Task: estimate the DFT (LDA) result for ZrSi2O6 (C222).
Answer: unit cell volume 304.3 Å³, number of formula units Z 2 and volume per atom 16.91 Å³

Q: What does r2SCAN+rVV10 give for SnPt2Se6 (#12)?
A: The cell volume (18 atoms) is 424.0 Å³ and the volume per atom is 23.55 Å³.

Q: What does DFT-PBEsol give for ordered Rb2Cd0.5Zn0.5Sn (#12)?
A: The unit cell volume (16 atoms) is 623.5 Å³.

Task: estimate the optB88-vdW result for BaRh2Sb (R-3m).
Answer: cell volume (hexagonal axes, Z = 3) 297.7 Å³